DFT-r2SCAN run on YCoC2 (Amm2) finished: optical absorption per unit volume of a small spherical particle in water between 400 and 700 nm = 13 μm²/μm³, optical absorption per unit volume of a small spherical particle in water between 700 and 1350 nm = 8.3 μm²/μm³
DFT-r2SCAN run on Ca2CuAu3Zn4 (P-4m2) finished: optical absorption per unit volume of a small spherical particle in water between 400 and 700 nm = 23 μm²/μm³, optical absorption per unit volume of a small spherical particle in water between 700 and 1350 nm = 3.0 μm²/μm³
DFT-r2SCAN run on Y3Ni2Cu (P4/mmm) finished: optical absorption per unit volume of a small spherical particle in water between 400 and 700 nm = 26 μm²/μm³, optical absorption per unit volume of a small spherical particle in water between 700 and 1350 nm = 7.9 μm²/μm³
DFT-r2SCAN run on Ca2LaZn9 (R-3m) finished: optical absorption per unit volume of a small spherical particle in water between 400 and 700 nm = 21 μm²/μm³, optical absorption per unit volume of a small spherical particle in water between 700 and 1350 nm = 3.4 μm²/μm³
DFT-r2SCAN run on Sr2AgAu6Ga (C2/m) finished: optical absorption per unit volume of a small spherical particle in water between 400 and 700 nm = 28 μm²/μm³, optical absorption per unit volume of a small spherical particle in water between 700 and 1350 nm = 5.5 μm²/μm³
DFT-r2SCAN run on Sr3Pd6PtB2 (R-3m) finished: optical absorption per unit volume of a small spherical particle in water between 400 and 700 nm = 21 μm²/μm³, optical absorption per unit volume of a small spherical particle in water between 700 and 1350 nm = 5.9 μm²/μm³
DFT-r2SCAN run on Ca2Ir2Zn3In (Cm) finished: optical absorption per unit volume of a small spherical particle in water between 400 and 700 nm = 17 μm²/μm³, optical absorption per unit volume of a small spherical particle in water between 700 and 1350 nm = 5.4 μm²/μm³
DFT-r2SCAN run on TbPdGa (Pnma) finished: optical absorption per unit volume of a small spherical particle in water between 400 and 700 nm = 23 μm²/μm³, optical absorption per unit volume of a small spherical particle in water between 700 and 1350 nm = 5.1 μm²/μm³
DFT-r2SCAN run on Zr6Os7Al16 (Fm-3m) finished: optical absorption per unit volume of a small spherical particle in water between 400 and 700 nm = 20 μm²/μm³, optical absorption per unit volume of a small spherical particle in water between 700 and 1350 nm = 5.9 μm²/μm³
DFT-r2SCAN run on Sc3AlC3 (Pmma) finished: optical absorption per unit volume of a small spherical particle in water between 400 and 700 nm = 19 μm²/μm³, optical absorption per unit volume of a small spherical particle in water between 700 and 1350 nm = 8.3 μm²/μm³
DFT-r2SCAN run on Zr2Ag (C2/m) finished: optical absorption per unit volume of a small spherical particle in water between 400 and 700 nm = 14 μm²/μm³, optical absorption per unit volume of a small spherical particle in water between 700 and 1350 nm = 4.5 μm²/μm³
DFT-r2SCAN run on YNi5Ga7 (Imm2) finished: optical absorption per unit volume of a small spherical particle in water between 400 and 700 nm = 14 μm²/μm³, optical absorption per unit volume of a small spherical particle in water between 700 and 1350 nm = 5.2 μm²/μm³